Q: What does HSE06 give for orthorhombic CaZrO₃ (Pnma)?
A: The unit cell volume is 256.9 Å³ and the number of formula units Z is 4.

Task: estimate the r²SCAN result for Ba9Sn5Br16 (P3m1).
Answer: unit cell volume (Z = 2) 2212 Å³

Task: estimate the r²SCAN result for Heusler Ni₂TiIn.
Answer: unit cell volume 224.3 Å³ and number of formula units Z 4

Q: What does r2SCAN+rVV10 give for PdTe3 (Im-3m)?
A: The unit cell volume (Z = 2) is 207.0 Å³.

Task: estimate the r2SCAN+U result for CeY₂NpO₈ (Pmmm).
Answer: unit cell volume 152.4 Å³ and number of atoms in the cell 12

Q: What does vdW-DF-cx give for Ag₃Sb (Pmmn)?
A: The unit cell volume (8 atoms) is 153.3 Å³ and the volume per atom is 19.17 Å³.

Q: What does MACE-MPA-0 (machine-learned potential) give for In2SnSe (Fdd2)?
A: The unit cell volume is 1071 Å³ and the number of formula units Z is 8.

Task: estimate the PBE result for ScGe (Cmcm).
Answer: unit cell volume (Z = 4) 154.7 Å³ and volume per atom 19.34 Å³

Task: estimate the PBE+D3 result for smithsonite (ZnCO3) (R-3c).
Answer: unit cell volume (hexagonal axes) 288.3 Å³ and number of formula units Z 6

Q: What does r2SCAN+D4 give for LuNiC2 (Amm2)?
A: The unit cell volume (Z = 2) is 90.56 Å³.

Task: estimate the r²SCAN result for TaMoN (P4/nmm).
Answer: unit cell volume (6 atoms) 74.34 Å³ and volume per atom 12.39 Å³

Task: estimate the SevenNet-l3i5 (machine-learned potential) result for LaSc₅O₉ (Cm).
Answer: unit cell volume (30 atoms) 367.5 Å³

Task: estimate the r²SCAN result for ZrPt₂Ni (I4/mmm).
Answer: unit cell volume (Z = 2) 122.7 Å³

Q: What does r²SCAN give for Be₃N₂ (P6₃/mmc)?
A: The unit cell volume is 67.77 Å³ and the number of atoms in the cell is 10.

Task: estimate the PBEsol result for Ba₃ZrHf₂O₉ (P4/mmm).
Answer: unit cell volume (Z = 1) 215.7 Å³

Q: What does PBEsol give for LaLi (Pm-3m)?
A: The unit cell volume (Z = 1) is 55.33 Å³ and the volume per atom is 27.67 Å³.